Computed values

According to r2SCAN shifted to the HSE06 gap, Ag$_5$BiS$_4$ (space group Pmmn) has a refractive index at 589 nm (along a) of 3.58, a refractive index at 589 nm (along b) of 3.66 and a refractive index at 589 nm (along c) of 3.18. At the r2SCAN+U shifted to the HSE06 gap level, NaLa$_2$WO$_6$ (space group P2$_1$/c) shows a refractive index at 589 nm (along b) of 2.17, a refractive index at 589 nm (at 16° from c) of 2.23 and a refractive index at 589 nm (at 51° from a) of 2.30. At the r2SCAN shifted to the HSE06 gap level, NaBaScSi$_2$O$_7$ (space group P2$_1$/m) shows a refractive index at 589 nm (at 31° from a) of 1.72, a refractive index at 589 nm (at 50° from c) of 1.73 and a refractive index at 589 nm (along b) of 1.74. According to r2SCAN shifted to the HSE06 gap, Rb2LiIrH6 (space group P-3m1) has a refractive index at 589 nm (across c) of 1.78 and a refractive index at 589 nm (along c) of 1.81. At the r2SCAN+rVV10 shifted to the HSE06 gap level, BaDyCuTe$_3$ (space group Cmcm) shows a refractive index at 589 nm (along a) of 3.28, a refractive index at 589 nm (along b) of 3.19 and a refractive index at 589 nm (along c) of 3.29. According to r2SCAN+rVV10 shifted to the HSE06 gap, K$_3$LuCl$_6$ (space group R-3) has a refractive index at 589 nm (across c) of 1.63 and a refractive index at 589 nm (along c) of 1.62. According to r2SCAN shifted to the HSE06 gap, SrCaMgF$_6$ (space group P-31c) has a refractive index at 589 nm (across c) of 1.41 and a refractive index at 589 nm (along c) of 1.39. According to r2SCAN+U shifted to the HSE06 gap, LiMnAlO4 (space group Imma) has a refractive index at 589 nm (along a) of 2.03, a refractive index at 589 nm (along b) of 2.22 and a refractive index at 589 nm (along c) of 2.16. According to r2SCAN+U shifted to the HSE06 gap, Gd2V2O7 (space group C2) has a refractive index at 589 nm (along b) of 2.04, a refractive index at 589 nm (at 26° from c) of 2.07 and a refractive index at 589 nm (at 15° from a) of 3.16. According to r2SCAN shifted to the HSE06 gap + SOC, BaCaPb (space group Pnma) has a refractive index at 589 nm (along a) of 3.64, a refractive index at 589 nm (along b) of 3.31 and a refractive index at 589 nm (along c) of 3.93. At the r2SCAN+rVV10 shifted to the HSE06 gap level, C4H3KN2O4 (space group C2/c) shows a refractive index at 589 nm (at 33° from c) of 1.48, a refractive index at 589 nm (at 23° from a) of 1.87 and a refractive index at 589 nm (along b) of 1.96. According to r2SCAN+rVV10 shifted to the HSE06 gap, NH$_4$AlF$_4$ (space group P4$_2$/mbc) has a refractive index at 589 nm (across c) of 1.43 and a refractive index at 589 nm (along c) of 1.41. In the lab, NH4AlF4 (phase not stated) shows a refractive index of 1.4 (at 589 nm). At the r2SCAN+rVV10 shifted to the HSE06 gap level, Cs$_2$Pb$_2$S$_3$ (space group P2$_1$/c) shows a refractive index at 589 nm (nearly perpendicular to the ab plane) of 2.55, a refractive index at 589 nm (along b) of 2.58 and a refractive index at 589 nm (at 5° from a) of 2.90. According to r2SCAN shifted to the HSE06 gap + SOC, NaTlBeCl$_4$ (space group P2$_1$/m) has a refractive index at 589 nm (at 8° from a) of 1.82, a refractive index at 589 nm (along b) of 1.84 and a refractive index at 589 nm (nearly perpendicular to the ab plane) of 1.87. At the r2SCAN+rVV10 shifted to the HSE06 gap level, CsNa$_2$SbCl$_6$ (space group R3) shows a refractive index at 589 nm (across c) of 1.89 and a refractive index at 589 nm (along c) of 1.87. According to r2SCAN+U shifted to the HSE06 gap, Ca$_2$CoIrO$_6$ (space group P-1) has a refractive index at 589 nm (at 32° from b) of 2.79, a refractive index at 589 nm (nearly perpendicular to the ab plane) of 2.60 and a refractive index at 589 nm (at 6° from a) of 2.60. According to r2SCAN+rVV10 shifted to the HSE06 gap, Cs$_7$Fe$_4$S$_8$ (space group Cc) has a refractive index at 589 nm (at 17° from a) of 2.36, a refractive index at 589 nm (along b) of 2.38 and a refractive index at 589 nm (at 45° from c) of 2.41. According to r2SCAN+rVV10 shifted to the HSE06 gap, CeK2Se3 (space group C2/m) has a refractive index at 589 nm (perpendicular to the ab plane) of 2.61, a refractive index at 589 nm (along b) of 3.27 and a refractive index at 589 nm (along a) of 3.31. According to r2SCAN shifted to the HSE06 gap, alpha-Zn$_3$(BO$_3$)(PO$_4$) has a refractive index at 589 nm (along b) of 1.71, a refractive index at 589 nm (nearly perpendicular to the ab plane) of 1.72 and a refractive index at 589 nm (at 6° from a) of 1.73. At the r2SCAN+rVV10 shifted to the HSE06 gap level, C$_{13}$H$_9$Cl$_2$N$_5$O$_2$S (space group P-1) shows a refractive index at 589 nm (at 41° from c) of 1.67, a refractive index at 589 nm (at 51° from c) of 1.88 and a refractive index at 589 nm (at 22° from a) of 1.99. According to r2SCAN+rVV10 shifted to the HSE06 gap, C$_7$H$_{15}$N$_3$O$_6$ (space group P1) has a refractive index at 589 nm (at 20° from c) of 1.52, a refractive index at 589 nm (at 40° from b) of 1.64 and a refractive index at 589 nm (at 14° from a) of 1.67. According to r2SCAN+U shifted to the HSE06 gap, RbV(SO$_4$)$_2$ (space group R-3) has a refractive index at 589 nm (across c) of 1.67 and a refractive index at 589 nm (along c) of 1.66. According to r2SCAN shifted to the HSE06 gap, Cs2AuH5 (space group I4mm) has a refractive index at 589 nm (across c) of 1.81 and a refractive index at 589 nm (along c) of 2.04. At the r2SCAN shifted to the HSE06 gap level, Sr$_3$ZnPdO$_6$ (space group R-3c) shows a refractive index at 589 nm (across c) of 2.14 and a refractive index at 589 nm (along c) of 2.26. According to r2SCAN+rVV10 shifted to the HSE06 gap, ThIn2Br6 (space group C2/c) has a refractive index at 589 nm (at 28° from c) of 2.30, a refractive index at 589 nm (at 25° from a) of 2.35 and a refractive index at 589 nm (along b) of 2.35. According to r2SCAN+rVV10 shifted to the HSE06 gap, RbHS$_3$ (space group P2$_1$) has a refractive index at 589 nm (at 28° from c) of 1.92, a refractive index at 589 nm (along b) of 2.12 and a refractive index at 589 nm (at 12° from a) of 2.25. According to r2SCAN shifted to the HSE06 gap, Na$_3$FeS$_3$ (space group P2$_1$/c) has a refractive index at 589 nm (along b) of 2.19, a refractive index at 589 nm (at 6° from a) of 2.26 and a refractive index at 589 nm (nearly perpendicular to the ab plane) of 2.28. At the r2SCAN+rVV10 shifted to the HSE06 gap level, USr2Tl3S6 (space group C2/m) shows a refractive index at 589 nm (at 3° from a) of 2.57, a refractive index at 589 nm (along b) of 2.59 and a refractive index at 589 nm (nearly perpendicular to the ab plane) of 2.71. According to r2SCAN+rVV10 shifted to the HSE06 gap, Sr2YGaTe5 (space group Cmc21) has a refractive index at 589 nm (along a) of 3.13, a refractive index at 589 nm (along b) of 2.95 and a refractive index at 589 nm (along c) of 3.07. At the r2SCAN+rVV10 shifted to the HSE06 gap level, KPb$_2$PuBr$_8$ (space group P2/m) shows a refractive index at 589 nm (at 36° from c) of 1.86, a refractive index at 589 nm (at 37° from a) of 1.89 and a refractive index at 589 nm (along b) of 1.91. At the r2SCAN shifted to the HSE06 gap + SOC level, HgScNpO6 (space group P312) shows a refractive index at 589 nm (across c) of 2.49 and a refractive index at 589 nm (along c) of 2.26. At the r2SCAN shifted to the HSE06 gap level, Ca$_2$SnO$_4$ (space group Cmce) shows a refractive index at 589 nm (along a) of 1.85, a refractive index at 589 nm (along b) of 1.90 and a refractive index at 589 nm (along c) of 1.89.